First-principles data

[r2SCAN+U] MgMnFeO4 in P4122: net magnetic moment = 1.00 μB/formula unit